Calculated properties

r2SCAN+U+rVV10 gives BaMnBr5 (C2/c) a hole mass (at 14° from a) of 0.73 m_e, a hole mass (along b) of 2.5 m_e and a hole mass (at 14° from the normal to the ab plane) of 5.6 m_e.

DFT-r2SCAN gives tetragonal ZrO₂ a hole mass (in the ab plane) of 3.8 m_e and a hole mass (along c) of 0.89 m_e.

r2SCAN+U+rVV10 predicts that MnTlNaCl₄ (P2₁/m) has a hole mass (along b) of 1.4 m_e, a hole mass (at 5° from c) of 3.1 m_e and a hole mass (at 5° from the normal to the bc plane) of 7.1 m_e.

r2SCAN+rVV10 gives WO₉S₂ (P2₁/c) a hole mass (normal to the bc plane) of 19 m_e and a hole mass (along b) of 21 m_e.

r2SCAN+U gives Ti₃MgO₆ (R-3) a hole mass (in the ab plane) of 17 m_e and a hole mass (along c) of 8.5 m_e.

DFT-r2SCAN predicts that OsSbSe (P2₁/c) has a hole mass (along b) of 0.63 m_e, a hole mass (at 4° from the normal to the bc plane) of 1.1 m_e and a hole mass (at 4° from c) of 1.9 m_e.

DFT-r2SCAN predicts that Rb2Pt(CN)4 (Imma) has a hole mass (along a) of 0.39 m_e.

DFT-r2SCAN gives AgMg₄As₃O₁₂ (I-42d) a hole mass (in the ab plane) of 6.7 m_e.